DFT results

Q: What does r2SCAN+rVV10 give for 1L-BN/1L-arsenene?
A: The binding energy is 14.2 meV/Å², the spacing is 3.57 Å and the interface dipole is -0.225 eV.

Q: What does r2SCAN+rVV10 give for 1L-PtSSe/1L-PtSe₂?
A: The binding energy is 14.93 meV/Å², the spacing is 3.441 Å and the interface dipole is -0.017 eV.

Task: estimate the r2SCAN+rVV10 result for 1L-SnSe₂/1L-Bi₂Te₂Se.
Answer: binding energy 13.5 meV/Å², spacing 3.55 Å and interface dipole 0.0809 eV

Q: What does r2SCAN+rVV10 give for 1L-WSSe/1L-PtSTe?
A: The binding energy is 16.0 meV/Å², the spacing is 3.74 Å and the interface dipole is -0.00341 eV.